Ca3Sn2PbTe6 in C2/m by HSE06 -> theoretical E$_g$ 0.75 eV
MgSiO$_3$ in R32, No. 155 by r2SCAN -> lowest zone-centre optic mode frequency (negative when imaginary) 231.4 cm^-1, Tr(κ$_L$)/3 at 300 K 18.53 W m-1 K-1, 300 K lattice thermal conductivity (LTC) transverse to the c axis 16.68 W m-1 K-1, phonon thermal conductivity along the c-axis at 300 K 22.23 W m-1 K-1, average κ$_L$ at 300 K (isotopically pure) 18.76 W m-1 K-1; vs experiment: MgSiO3 (enstatite, Pbca): thermal conductivity 4.34 W/(m K) (293 K), thermal conductivity 4.47 W/(m K) (293 K)
AlZnLa$_3$S$_7$ in P6$_3$, No. 173 by r2SCAN -> mean La Bader volume 20.9 Å^3, mean Zn Bader volume 13.0 Å^3, mean Al Bader volume 5.0 Å^3, mean S Bader volume 28.4 Å^3
Pt$_3$Ca$_5$ in P6$_3$/mcm, No. 193 by r2SCAN -> absorptive part of the interband relative permittivity at 0.5 eV 42, absorptive part of the interband relative permittivity at 0.75 eV 42, absorptive part of the interband relative permittivity at 1 eV 26, absorptive part of the interband relative permittivity at 1.25 eV 28, absorptive part of the interband relative permittivity at 1.5 eV 28, absorptive part of the interband relative permittivity at 2 eV 13
SnMgNa$_2$ in P6$_3$/mmc, No. 194 by r2SCAN -> theoretical direct band gap 0.49 eV, theoretical band-gap energy (incl. SOC) 0.00 eV
InMnCa$_2$O$_5$ in P2$_1$, No. 4, at 300 K by r²SCAN+U -> cutoff frequency for 50% of the phonon heat transport 75 cm^-1, cutoff frequency for 90% of the phonon heat transport 286 cm^-1
Ag$_4$Y$_3$AsS$_8$ in R$\bar{3}$m, No. 166 by r2SCAN -> shear modulus 17.2 GPa, modulus of elasticity 47.8 GPa, Poisson coefficient 0.39, crystallographic density D$_x$ 5.12 g cm⁻³, bulk modulus 69.3 GPa, A$_U$ 4.6
KGeH$_2$F$_8$ in P$\bar{1}$, No. 2 by HSE06 -> max abs(m) in F atomic spheres 0.47 Bohr magnetons
SnZn$_2$Co$_2$Ge in Cm, No. 8, 2 + 2 superlattice by vdW-DF -> DOS within ~0.4 eV of E$_F$ 0.603 states/eV per atom
AlNi$_7$P$_2$ in I4/mmm, No. 139 by r2SCAN -> Ni–P nearest-neighbor distance 2.19 Å, Ni–Al nearest-neighbor distance 2.52 Å, nearest-neighbour Ni–Ni distance 2.52 Å
Rb2SnH5F in I4mm by HSE06 -> theoretical E$_g$ (direct) 3.202 eV, median of the energy distribution of optical transitions 8.954 eV
GaIr$_2$Ni$_5$ in Fmmm, No. 69 by r2SCAN -> saturation magnetisation μ_0M_s 0.52 T, DOS spin polarization at E$_F$ -27 %